Computed values

crystal & symmetry & method & result \\
\hline
LaCoN & P42/mmc & r2SCAN & maximum ρλ over the transport axes 970 ×10⁻¹⁶ Ω m² \\
Ce2H2ICl3 & P3m1 & r²SCAN+rVV10 & mean Bader charge on cerium atoms 1.93 e; mean Bader charge on hydrogen atoms -0.59 e; mean Bader charge on iodine atoms -0.56 e; mean Bader charge on chlorine atoms -0.71 e \\